Task: estimate the DFT (r2SCAN) result for Mo2NiPt8 (C2/m, #12).
Answer: partial DOS of Mo 4d states at E_F per eV and Mo atom 1.13, partial DOS of Ni 3d states at E_F per eV and Ni atom 0.98 and partial DOS of Pt 5d states at E_F per eV and Pt atom 0.72

Task: estimate the r2SCAN+rVV10 result for Cmm2 V2MoO8(010) on P21/m HfSe3(001).
Answer: work of separation 0.30 J/m^2, shortest interatomic distance across the interface 3.19 angstrom and potential step due to the interface dipole 0.79 eV

Q: What does r2SCAN+SOC give for holes in BiHf2InPd2 (I-42d, #122) (remark: The undoped crystal's own electrons and holes change the coefficient by 10 μV/K or more up to 10¹⁹ per cm³ at 600 K and up to 10²⁰ at 900 K, and the second set's often at heavier doping and lower temperature too. Those values, of which some even have their sign reversed, hang on the gap, and on giving electrons and holes the same relaxation time. HSE06 gives these bands a gap of 0.46 eV)?
A: The thermoelectric power at 600 K and a carrier density of 1e+18 cm⁻³ is 11 μV/K, the thermoelectric power at 600 K and a carrier density of 1e+19 cm⁻³ is 334 μV/K, the thermoelectric power at 600 K and a carrier density of 1e+20 cm⁻³ is 274 μV/K and the thermoelectric power at 600 K and a carrier density of 1e+21 cm⁻³ is 99 μV/K.

Task: estimate the an estimate of Ce³⁺'s light (r2SCAN+U ΔSCF and a learned potential's force constants, scaled to measurement) result for BaCsH3 (Pnma, #62).
Answer: estimated Ce³⁺ 5d→4f emission energy 2.12 eV

Task: estimate the PBEsol+DMFT result for a Ru_Fe center (site 1 of 3) in FeGa (R-3m, #166) (1 in 13).
Answer: highest long-lived on-site d-electron moment in the paramagnetic (PM) phase 1.849 μB and largest instantaneous d-shell magnetic moment 2.345 μB

Q: What does DFT (r2SCAN) give for N on O's site next to a vacancy of La in hexagonal La2O3 (P-3m1) (remark: N_O(+4) may not be converged)?
A: The E_b (energy released on pairing) for N_O^+4 + v_La^-3 → (N_O–v_La)^+1 is 3.65 eV.

Q: What does DFT (r2SCAN) give for LaN2Ti (P4/nmm, #129)?
A: The imaginary part of the interband dielectric function at 0.5 eV is 2.5, the imaginary part of the interband dielectric function at 0.75 eV is 8.9, the imaginary part of the interband dielectric function at 1 eV is 28, the imaginary part of the interband dielectric function at 1.25 eV is 19, the imaginary part of the interband dielectric function at 1.5 eV is 14 and the imaginary part of the interband dielectric function at 2 eV is 3.8.

Task: estimate the r2SCAN and r2SCAN+rVV10 result for AlInSe3TeZn (P1, #1).
Answer: largest ω_LO among the polar modes 373 1/cm

Q: What does HSE06+SOC give for n-type carriers in Ca3SrTe4 (Cmmm, #65)?
A: The thermoelectric power at 900 K and a carrier density of 1e+18 cm⁻³ is -622 μV/K, the thermoelectric power at 900 K and a carrier density of 1e+19 cm⁻³ is -424 μV/K, the thermoelectric power at 900 K and a carrier density of 1e+20 cm⁻³ is -232 μV/K and the thermoelectric power at 900 K and a carrier density of 1e+21 cm⁻³ is -81 μV/K.

Task: estimate the a dielectric-dependent hybrid+SOC result for La0.5Bi0.5AlO3/LaAlO3 on La0.5Bi0.5AlO3(001).
Answer: ΔE_v (La0.5Bi0.5AlO3 relative to LaAlO3) 0.469 eV, calculated E_g(La0.5Bi0.5AlO3) 4.173 eV and calculated E_g(LaAlO3) 5.804 eV

Task: estimate the DFT (r2SCAN) result for HfNiSi (F-43m).
Answer: calculated spin-orbit-corrected direct band-gap energy 1.28 eV

Task: estimate the DFT (r2SCAN) result for Hf0.75Al0.19Si0.06Ox glass (remark: a learned potential made the glass).
Answer: static dielectric constant 15.768

Q: What does r2SCAN+rVV10 give for thortveitite-type In2O7Si2?
A: The crystal density is 5.04 g cm⁻³, the energy relative to competing phases is -27 meV per atom and the atomization energy per atom is 5.70 eV atom⁻¹.
Experiment gives it a density of 5.112 g/cm³.

Q: What does MACE-MPA-0 (machine-learned potential) give for MgTiAu2Si2 (P-6m2)?
A: The wavenumber of the lowest-lying optical phonon at the Brillouin zone centre (negative if imaginary) is 67.80 1/cm.

Task: estimate the r2SCAN+rVV10 shifted to the HSE06 gap result for Cs3Ac3PuS8 (R-3m).
Answer: long-wavelength limit of the optical refractive index n_∞ 2.05, ε_inf 4.21, refractive index n (λ = 589 nm) 2.19, zero-frequency electronic birefringence Δn(0) 0.136, double refraction for 589 nm light 0.230 and direct absorption onset at α = 1 μm⁻¹ 2.19 eV

Q: What does r2SCAN with HSE06 band edges give for Br on Se's site in Sc2Se3 (C2/m) (site 4i at 0.26 0 0.75, in the growth that favours it most)?
A: The defect formation energy E^f for a mid-gap Fermi level is -0.34 eV.